With r²SCAN, we obtain for K4AcPu3O12 (I4/mmm) a magnetization M of 0.2 μB per atom. With r²SCAN, we obtain for a (1 0 0) slab of chalcopyrite BeSiAs2 a surface energy σ of 1.1 J/m². With r²SCAN with HSE06 band edges, we obtain for a Sc vacancy in scandium niobate (Pnc2) a trap level E_t − E_v (0/2+) of 1.27 eV and a trap depth E_c − E_t (0/2+) of 3.65 eV. Calculations on Sr2AuSn (Amm2) with r²SCAN+SOC yield a density of states within about 0.2 eV of the Fermi energy of 0.648 states/eV per atom and a mean magnitude of the group velocity on the Fermi surface of 3.288 10⁵ m/s. Calculations on Ca2NBr (R-3m) with GLLB-SC yield a calculated lowest direct bandgap of 4.938 eV. With PET-MAD-S 1.6 (machine-learned potential), we obtain for ZrRh4Ga3 (R-3m) (-1% biaxial strain in the (0001) plane) a strain energy of 2.381 meV/atom and a ⟨σ_∥⟩ (tension positive) of -2.603 GPa. With r²SCAN+rVV10, we obtain for CuInTiS4 (P4122) a shear modulus G of 36 GPa and a Young's modulus of 96 GPa. With r²SCAN, we obtain for Gd2UN4 (Pbam) a largest sphere-integrated spin magnetic moment of 6.88 μ_B and an energy of the lowest competing magnetic order relative to the lowest altermagnetic order of -3.2 meV per magnetic atom. Calculations on a (1 1 0) slab of MgAu2Sn (Fm-3m) (9.5 Å film) with optB86b-vdW yield a density of states within about 0.2 eV of the Fermi energy of 0.343 states/eV per atom. With r²SCAN with HSE06 band edges, we obtain for a Zn-on-Ca antisite in clinopyroxene CaZnGe2O6 (in the growth that favours it most) a defect formation energy ΔH_D,q (q = 0, E_F = E_V) of 0.66 eV. Calculations on CsTl5Br6 (C2/m) with r²SCAN+rVV10 shifted to the HSE06 gap yield a static refractive index n(0) of 2.08, a high-frequency relative permittivity of 4.34, an index of refraction n for 589 nm light of 2.18, a birefringence in the long-wavelength limit of 0.009, a double refraction for 589 nm light of 0.010 and a reciprocal dispersive power of 14. Calculations on Pb2GdAl3O8 (Pn-3m) with r²SCAN yield a bulk modulus of 108 GPa. With r²SCAN, we obtain for Nb6NiAs2 (P-62m) a perceptual lightness L* of 79, an a* of 1, a CIELAB b* of 1 and a CIE 1976 a,b chroma of 2. With DD-RSH-CAM, we obtain for a P-on-Ga antisite in zinc-blende gallium phosphide a ZPL energy for electron capture by the +2 charge state of 1.22 eV, a structural relaxation energy after a defect of charge +2 captures an electron of 0.30 eV, an avg. phonon energy (e⁻ capture at q = +2) of 34 meV, a S (Huang–Rhys, lower bound) for e⁻ capture at q = +2 of 8.9, a classical barrier height E_b for radiationless electron capture at defect charge +2 of 0.72 eV and a peak photon energy emitted if electron capture by the +2 charge state is radiative of 0.92 eV. With r²SCAN+rVV10, we obtain for Ba6BiP3 (P21/m) a ⟨q_Bader⟩(Ba) of 1.27 e, a ⟨q_Bader⟩(Bi) of -1.84 e and a ⟨q_Bader⟩(P) of -1.93 e. With r²SCAN, we obtain for Cu2MgSiSe4 (Pmn21) a shear modulus G of 25.5 GPa, a Young's modulus of 67.8 GPa, a Poisson's ratio ν of 0.33, a crystal density of 4.68 g/cc, an incompressibility K of 65.2 GPa and a universal anisotropy index (5G_V/G_R + K_V/K_R − 6) of 0.20. Experimentally, it has a density of 4.676 g/cm³ (orthorhombic, single crystal, calculated from X-ray cell). With r²SCAN, we obtain for SbAsV2O8 (P2) a softest optical mode frequency at q = 0 (negative if unstable) of -213.2 cm⁻¹. Calculations on Rb2BaZn2S4 (C2/m) with HSE06 yield a calculated minimum direct band gap of 3.10 eV and a calculated E_g (with SOC) of 3.05 eV. Calculations on a (0 1 0) slab of Cs5V2Se6 (C2/m) with PBEsol yield a surface energy σ of 0.2 J/m². Calculations on CuAgGa2Se4 (Fmm2) with r²SCAN yield a total-energy difference E − E(ordered I-4) of 21.26 meV/atom. Calculations on NiGaCr4Se8 (F-43m) with r²SCAN yield a bulk/shear modulus ratio of 2.02, a longitudinal wave speed c_L of 4.75 km/s, a transverse wave speed c_T of 2.59 km/s, a Debye sound velocity v_D of 2.89 km/s, a Debye temp. of 315 K and a κ_ph,min of 0.74 W/m-K. With HSE06, we obtain for Rb4Fe2S5 (P-1) a calculated E_gap of 2.5 eV. Calculations on electrons in the conduction band of black phosphorus with r²SCAN + spin-orbit coupling (remark: The undoped crystal's own electrons and holes change the coefficient by 10 μV/K or more up to 10¹⁹ per cm³ at 300 K, up to 10¹⁹ at 600 K and up to 10²⁰ at 900 K, and the second set's often at heavier doping and lower temperature too. Those values hang on the gap, and on giving electrons and holes the same relaxation time. r2SCAN can close a real gap. HSE06 gives these bands a gap of 0.41 eV) yield a 300 K Seebeck coefficient when doped to 1e+18 carriers per cubic centimeter of -36 uV/K, a 300 K Seebeck coefficient when doped to 1e+19 carriers per cubic centimeter of -101 uV/K, a 300 K Seebeck coefficient when doped to 1e+20 carriers per cubic centimeter of -86 uV/K and a 300 K Seebeck coefficient when doped to 1e+21 carriers per cubic centimeter of -42 uV/K. Calculations on Li6HO(PO4) (F-43m) with HSE06 yield a calculated E_gap of 5.8 eV. Calculations on 4H-SiC(000-1) covered by Ca5Sb3 with r²SCAN yield an interfacial energy of 1.86 J/m². With r²SCAN + spin-orbit coupling, we obtain for MoBr2Cl (Pmmn) a MAE per unit volume of 0.23 MJ/m³ and an E_MCA of 0.17 meV per magnetic atom. With r²SCAN + spin-orbit coupling, we obtain for p-type transport in inverse perovskite Sc3InC (remark: The undoped crystal's own electrons and holes change the coefficient by 10 μV/K or more up to 10²⁰ per cm³ at 300 K, up to 10²⁰ at 600 K and up to 10²¹ at 900 K, and the second set's often at heavier doping and lower temperature too. Those values, of which some even have their sign reversed, hang on the overlap, and on giving electrons and holes the same relaxation time. r2SCAN can close a real gap. HSE06 gives these bands no gap) a 300 K Seebeck coefficient when doped to 1e+18 carriers per cubic centimeter of -38 uV/K, a 300 K Seebeck coefficient when doped to 1e+19 carriers per cubic centimeter of -36 uV/K, a 300 K Seebeck coefficient when doped to 1e+20 carriers per cubic centimeter of -9 uV/K and a 300 K Seebeck coefficient when doped to 1e+21 carriers per cubic centimeter of 50 uV/K. Calculations on calcium thiogallate (Cccm) (at 600 K) with r²SCAN yield a median v_g of heat-carrying phonons along the κ_max direction of 2.6 km/s and a median lifetime of heat-carrying phonons along the direction of highest thermal conductivity of 2.8 ps. With r²SCAN, we obtain for In4PNSb2 (R3m) a density of states within about 0.2 eV of the Fermi energy of 0.154 states/eV per atom. Calculations on KInTe2 (I4/mcm) with r²SCAN+rVV10 yield a crystal density of 5.01 g/cc, an energy relative to competing phases of -93 meV/atom and an E_coh per atom of 3.03 eV per atom. Calculations on Li4Cr2Si3O10 (C2/c) with derived from the RPA on the spins' coupling (on r²SCAN+U's orbitals) yield an energy gain of the best antiparallel spin arrangement over parallel alignment in the random phase approximation of 13 meV per magnetic atom. With r²SCAN, we obtain for FrRb2PdF5 (P4/mbm) an electron band mass of 48.00 mₑ.